First-principles data

According to r2SCAN+rVV10, AlInN$_2$(110) [wurtzite (10-10)] covered by iridium oxide (101) (remark: this method failed a lab check: work of separation) has a work of interfacial separation of 1.63 J/m². At the r2SCAN+rVV10 level, a-Se$_{0.51}$As$_{0.34}$Ge$_{0.15}$ (remark: a learned potential made the glass) shows a material density of 4.39 g/cc. At the DFT (r2SCAN) level, Ca4Ta6O19 (I23) shows an electron effective mass m$_n$* (density of states) of 0.67 m_0, an effective density of states in the conduction band at room temperature of 1.4e+19 cm^-3, an E$_{CB2}$ − E$_{CB1}$ of 0.96 eV, an effective hole mass of 3.2 m_0, a m$_h$* (DOS) of 2.8 m_0 and a hole effective density of states (Nv) at room temperature of 1.2e+20 cm^-3. According to DFT (PBEsol), Mn$_2$CoSi (#139) (remark: doubtful) has an enthalpy of formation of -0.41 eV/atom. According to DFT (r2SCAN), TlCaGaO$_4$ (#63) has a closest Ga–O contact distance of 1.84 angstrom, a closest Tl–O contact distance of 2.11 angstrom and a closest Ca–O contact distance of 2.34 angstrom. At the PBE0 level, HfSnO4 (Pmc21) shows a high-frequency dielectric constant of 3.58, a frequency of the lowest Γ-point optical mode of 26 cm⁻¹ and a wavenumber of the highest vibrational mode at the Brillouin zone center with TO–LO splitting of 776 cm⁻¹. At the DFT (r2SCAN) level, Y$_3$Pt$_2$Si$_3$ (#63) shows a reflectivity at 450 nm of 44 %, a reflectivity at 550 nm of 44 %, a reflectivity at 633 nm of 50 % and a reflectivity at 650 nm of 51 %. According to G0W0+BSE, α-cristobalite SiO$_2$ (-0.5% biaxial strain in the (001) plane) has a binding energy E$_{bind}$ of the lowest momentum-direct exciton of 1.290 eV and an index of refraction n at a wavelength of 589 nm accounting for electron-hole attraction of 1.478. Measurements on unstrained SiO2 (low-cristobalite, P41212) find a refractive index of 1.487 (at 589 nm, 298 K, synthetic, mean index, white light, immersion). Measurements on unstrained SiO2 (α-quartz, P3121) find an exciton binding energy of 0.6 eV (single crystal, approximate, absorption edge minus first exciton peak). According to r2SCAN+U+rVV10, K$_3$CrBr$_6$ (#14) has a magnetic moment on the chromium atom of 2.91 μB. According to DFT (r2SCAN), Ca$_2$RhZn$_3$ (#194) has an electronic density of states at the Fermi level N(E$_F$) of 0.56 per eV per atom. According to hybrid DFT (HSE06), EuMg$_3$(BF$_4$)$_8$ (#12) has a computed band gap of 4.44 eV. According to r2SCAN + spin-orbit coupling, holes in Sr2ZrGeO6 (Fm-3m) has a Seebeck coefficient S at room temperature and doping concentration 1e+18 cm⁻³ of 718 uV/K, a Seebeck coefficient S at room temperature and doping concentration 1e+19 cm⁻³ of 520 uV/K, a Seebeck coefficient S at room temperature and doping concentration 1e+20 cm⁻³ of 325 uV/K and a Seebeck coefficient S at room temperature and doping concentration 1e+21 cm⁻³ of 148 uV/K. According to r2SCAN+U, MnAsO$_4$ (#62) has an electron effective mass m$_n$* (density of states) of 2.3 m_0, an effective density of states in the conduction band at room temperature of 8.5e+19 cm^-3, a spacing of the two lowest conduction bands in the spin channel of the CBM of 0.00 eV, an effective hole mass of 1.5 m_0, a m$_h$* (DOS) of 5.3 m_0 and a hole effective density of states (Nv) at room temperature of 3.1e+20 cm^-3. At the DFT (r2SCAN) level, Y$_2$Co$_3$Ge$_5$ (#72) shows a D$_{calc}$ of 7.40 g/cc, a formation energy ΔE$_{cp}$ relative to the most competing phases of 0 meV/atom, a cohesive energy of 4.71 eV/atom and a DOS at the Fermi level of 0.47 per eV per atom. According to r2SCAN+rVV10, La$_3$SbTe$_2$ (#15) has a stiffness matrix element C$_{46}$ of 24.7 GPa. At the DFT (r2SCAN) level, U$_2$Mn$_2$C$_3$(31-1) (#12) shows a work function of 3.13 eV.